At the r²SCAN level, omega-phase titanium shows a number of interstitial electrons per formula unit of 0.07.
According to r²SCAN, ZnGa2O4 [Imma] (at 300 K) has a wavenumber below which vibrational modes carry 50% of the heat current of 67 1/cm and a wavenumber below which vibrational modes carry 90% of the heat current of 166 1/cm.
At the r²SCAN level, Pd5PbSi [P4/mmm] shows a real part of the dielectric constant at a wavelength of 633 nm of -8.0 and an Im(ε) at 633 nm of 22.
According to r²SCAN, Ga2In6PtO8 [Fm-3m, No. 225] (calculated at 600 K) has a median mean free path of heat-carrying phonons of 50 nm, a κ-weighted median phonon speed of 2.9 km/s and a thermal-conductivity-weighted median phonon lifetime of 16 ps.
At the r2SCAN+U level, WLaBa2O6 [P2_1/c, No. 14] (remark: the magnetic order is undecided) shows a magnetic moment per atom of 0.10 Bohr magnetons per atom.
According to r2SCAN+rVV10 with HSE06 band edges, P2_13 RuGe(100) deposited on Fmmm Cs2P3(001) has a valence-band edge of RuGe above that of Cs2P3 of -0.11 eV and a conduction-band edge of RuGe above that of Cs2P3 of -0.95 eV.
At the HSE level, a substitutional palladium impurity at the zirconium site (Pd_{Zr}) in amorphous ZrO (atomic ratio Zr:O = 33.3:66.7) (site-averaged) (remark: this method failed its lab check; a learned potential made the glass) shows an ε(2-/3-) − E_v of 3.76 eV, an E_c − ε(2-/3-) of 1.45 eV, an ε(3-/4-) − E_v of 3.77 eV, an E_c − ε(3-/4-) of 1.44 eV, an ε(+/-) − E_v of 1.49 eV and an E_c − ε(+/-) of 3.72 eV.
According to r²SCAN, CuYSe2 [C2/m, No. 12] has an energy above the convex hull of 3 meV/atom, an E_coh of 4.70 eV atom⁻¹ and a crystal density of 5.56 g/cm^3. Experiment gives CuYSe2 (trigonal, P-3) a density of 5.57 g/cm³ (X-ray).
According to r²SCAN, V3Cu2N [P4132] has a real part of the dielectric constant at a wavelength of 633 nm of -1.3 and an Im(ε) at 633 nm of 30.
According to HSE, Nb3TaK4N8 [P-4, No. 81] has an optical absorption threshold at 10 per micron of 3.438 eV, an optical reflectivity at a wavelength of 589 nm of 18.65 %, a 589 nm refractive index of 2.520, an absorption index k at 589 nm of 0.000, a 193 nm refractive index of 2.097 and an absorption index k at 193 nm of 0.860.
According to r2SCAN+U, CoSnF4 [P-1] has an elastic tensor component C45 of -3.1 GPa, an elastic tensor component C46 of -2.1 GPa and an elastic tensor component C56 of -6.7 GPa.
According to r²SCAN, TcLi3H6 [Pnnm, No. 58] has an interband ε_2 at 0.5 eV of 17, an interband ε_2 at 0.75 eV of 14, an interband ε_2 at 1 eV of 8.0, an interband ε_2 at 1.25 eV of 5.1, an interband ε_2 at 1.5 eV of 3.5 and an interband ε_2 at 2 eV of 2.1.
According to r²SCAN, the (11-20) surface of LuYO3 [P3m1] has a specific surface energy of 1.67 J/m^2.
According to HSE, a substitutional gallium impurity at the indium site (Ga_{In}) in spinel cadmium indate (12.5% Ga doping) has an a-axis lattice constant of 9.116 Å, a doped-site bond distance d_avg, averaged over the 6 nearest neighbours of 2.036 Å and a volumetric strain based on volume per atom of -2.390 %.
According to HSE, SrCF [C2/m, No. 12] has an ion-clamped dielectric constant of 2.65, a n of 1.63, a refractive index anisotropy (Δn) of 0.080, a sub-bandgap reflectance of 0.057 and an electronic polarisability of 4.49 Å³ per formula unit.
According to r²SCAN, Zr3Mn2In [P4/mmm] has an absolute value of eQV_zz/h at the indium nucleus of 210 MHz and a maximum indium nuclear quadrupole resonance (NQR) frequency of 34.9 MHz.
According to r²SCAN, GaNiSi [P4/nmm, No. 129] has a mean Bader effective charge Q_B of Ni of -0.90 e, a mean Bader effective charge Q_B of Ga of 0.34 e and a mean Bader effective charge Q_B of Si of 0.56 e.
According to r2SCAN+U, BaCoPO4F [P2_12_12_1, No. 19] has a mean Bader effective charge Q_B of Ba of 1.71 e, a mean Bader effective charge Q_B of Co of 1.45 e, a mean Bader effective charge Q_B of P of 3.87 e, a mean Bader effective charge Q_B of O of -1.55 e and a mean Bader effective charge Q_B of F of -0.83 e.
According to r2SCAN+U, Mg3MnO4 [Pmmm] has a heat of formation of -2.76 eV atom⁻¹.
At the r2SCAN+D3(BJ) level, C10H11NTe [P-1, No. 2] (P = 1 GPa) shows a calculated band-gap energy of 2.91 eV.
At the r2SCAN+rVV10 level, tungsten ditelluride [P-6m2, No. 187] shows a Bader volume averaged over W sites of 16.8 Å3 and a Bader volume averaged over Te sites of 34.0 Å3.
At the r²SCAN level, HfRhZn2 [Pmmn] shows a heat of formation of -0.54 eV atom⁻¹.
At the r2SCAN+U, scaled to measurement level, ZnTlAsO4 [P2_1, No. 4] shows a photoluminescence (PL) emission energy of divalent manganese from r2SCAN with a Hubbard U correction of 2.24 eV.
According to PBEsol+DMFT at 600 K with U = 10 eV, J = 1.3 eV and a fixed double counting, Co2PdS4 [R3m] (u: 10.0, j: 1.3, double counting: fixed, bands: pbesol, kelvin: 600) has a proportion of states on the magnetic ions at the poorer edge of the DMFT band gap, defined as 0 if the gap is absent or set by a broad band of 0.00 %.